Compound; Symmetry; Functional; Fermi-level DOS including spin-orbit effects [per eV per atom]; Cohesive energy per atom with spin-orbit coupling (SOC) [eV/atom]
monoclinic Mg3IrZn2; P2/m; r2SCAN; 0.29; 2.63